Computed values

## monoclinic NbZrO₃N [P2₁/c], gap: G0W0, wavelength: 589, thickness: 500
G₀W₀@r²SCAN results
one-shot GW gap E_g to which the spectrum is adjusted: 3.11 eV